DFT results

Formula  Symmetry  Case  Theory  Phonon thermal conductivity [W/m·K]  Isotopically pure lattice thermal conductivity [W/m·K]  Lattice thermal conductivity at a crystallite size of 100 nm [W/m·K]  Phononic thermal diffusivity [mm²/s]  Volumetric specific heat at constant volume [MJ/(m³ K)]  Heat-capacity-weighted anharmonic phonon linewidth as a percentage of frequency
trigonal SnBaTeO6  P-31c  calculated at 600 K  r2SCAN  3.1  3.2  2.7  1.3  2.40  2.4